DFT results

r²SCAN predicts that trigonal Na7Pd3As2 (#164) has a formation energy from the elements of -0.37 eV atom⁻¹.

r2SCAN, from the optical spectrum predicts that hexagonal Zr4P3Te (#194) has a Drude plasma frequency of 3.14 eV.

PBE force theorem, mean field predicts that cubic Mn2Ni6H (#225) (transition: Curie) has a mean-field Curie temperature from the magnetic force theorem of 1073 K.

r²SCAN predicts that cubic CaScOsH6 (#216) has a formation energy from the elements of -0.54 eV atom⁻¹.

r2SCAN+rVV10 gives orthorhombic GaNbBr8 (#59) a formation energy from the elements of -0.97 eV atom⁻¹.

r²SCAN predicts that K2SiN2 (Ibam) has a net magnetic moment μ of 0.00 Bohr magnetons per atom.

PBEsol gives tetragonal Ge2SiC (#115) (-1.5% biaxial strain in the (001) plane) a theoretical band gap of 0.00 eV.

When PbSe (Fm-3m) is measured, the band gap is 0.27 eV (cubic, 300 K). HSEsol predicts that rock-salt PbSe (Fm-3m) has a theoretical band gap of 0.63 eV.